Computed values

Formula, Symmetry, Functional, Remark, Result
ZrSiO4, R-3m, MACE-MPA-0 (machine-learned potential), -, "unit cell volume (hexagonal axes, 36 atoms) 834.4 Å³; volume per atom 23.18 Å³"
ScTaIn2As2, F222, PET-OMAD-S (machine-learned potential), -, unit cell volume 452.5 Å³; number of atoms in the cell 24
La2IrGa, P21/m, r²SCAN, -, unit cell volume 210.5 Å³; number of formula units Z 2; volume per atom 26.31 Å³
CuAuGaAlTe4, I-4, r²SCAN+rVV10, -, unit cell volume (Z = 2) 451.8 Å³
orthorhombic WPdSi, "Pnma, #62", PET-MAD-S 1.6 (machine-learned potential), doubtful: it relaxed to a cell whose proportions differ from the given one's by over 8%, unit cell volume 175.2 Å³; number of atoms in the cell 12
Heusler Rh2MnGe, -, vdW-DF-cx, -, unit cell volume (Z = 4) 215.2 Å³; volume per atom 13.45 Å³
trigonal Sr3S2Se, "P-3m1, #164", PBEsol, -, unit cell volume (6 atoms) 166.3 Å³
tetragonal Bi2InO4F, "I-4m2, #119", r²SCAN, -, unit cell volume (Z = 2) 254.6 Å³
NiAs-type SnCu, "P63/mmc, #194", TM, -, unit cell volume 72.10 Å³; number of atoms in the cell 4
tetragonal MgFe2B2, "I4/mmm, #139", HSE06, not the ground state; doubtful, unit cell volume (Z = 2) 105.9 Å³
BiTaO4, P-4m2, PET-OMAD-S (machine-learned potential), -, unit cell volume (Z = 1) 72.51 Å³
Au2Al3Zn, Pn-3m, HSE06, -, unit cell volume (12 atoms) 219.8 Å³
Cd2SnPbGe2P2As2, P1, PBEsol, -, unit cell volume 238.9 Å³; number of formula units Z 1; volume per atom 23.89 Å³
trigonal Cd2SSe, "P3m1, #156", PBEsol, -, unit cell volume 211.9 Å³; number of formula units Z 2
rhombohedral Co4Ga3Al, "R-3m, #166", PBEsol, -, unit cell volume (hexagonal axes) 273.4 Å³; number of formula units Z 3
Ga4Sb3P, P-43m, PBEsol, -, unit cell volume (8 atoms) 209.1 Å³; volume per atom 26.13 Å³
BiMn2O5, Pbam, PBE+U, -, unit cell volume 389.8 Å³; number of atoms in the cell 32
trigonal Zr3VS2Se6, "P3m1, #156", rev-vdW-DF2, -, unit cell volume 276.7 Å³; number of atoms in the cell 12; volume per atom 23.06 Å³
SnZrCl6, R-3, HSE06, -, unit cell volume (hexagonal axes) 701.5 Å³; number of formula units Z 3
cubic TaGe, "P213, #198", r²SCAN, -, unit cell volume 133.4 Å³; number of formula units Z 4
tetragonal Nb5Si3, "I4/mcm, #140", r²SCAN+D4, -, unit cell volume (Z = 4) 512.3 Å³
rhombohedral Rh4PtSi2, "R-3m, #166", MACE-MPA-0 (machine-learned potential), -, "unit cell volume (hexagonal axes, Z = 3) 304.8 Å³; volume per atom 14.51 Å³"
α-cristobalite SiO2, -, r²SCAN+D4, -, unit cell volume (12 atoms) 164.3 Å³
monoclinic TaNb3N4O4, "C2, #5", OFR2, -, unit cell volume 313.9 Å³; number of formula units Z 2
antiperovskite Co3InN, -, PBE, -, unit cell volume 57.00 Å³; number of atoms in the cell 5
rhombohedral Sb5Ga2P6As, "R3m, #160", SevenNet-l3i5 (machine-learned potential), -, unit cell volume (hexagonal axes) 1217 Å³; number of formula units Z 3
brannerite-type MgV2O6, -, r²SCAN, -, unit cell volume 202.3 Å³; number of formula units Z 2; volume per atom 11.24 Å³
rhombohedral Ag9Al5In, "R3, #146", PET-OMAD-S (machine-learned potential), -, unit cell volume (hexagonal axes) 815.9 Å³; number of atoms in the cell 45
orthorhombic Ga5As3Te3, "Pmm2, #25", r²SCAN+rVV10, -, unit cell volume (11 atoms) 287.4 Å³
rhombohedral ordered K0.5Na0.5I, "R-3m, #166", PET-MAD-S 1.6 (machine-learned potential), -, unit cell volume (hexagonal axes) 459.8 Å³; number of atoms in the cell 12
monoclinic Al2O2(C4O4), "C2/m, #12", r²SCAN+rVV10, -, unit cell volume 261.6 Å³; number of atoms in the cell 24; volume per atom 10.90 Å³
Heusler Co2MnSi, "Fm-3m, #225", PBEsol, -, unit cell volume 171.9 Å³; number of atoms in the cell 16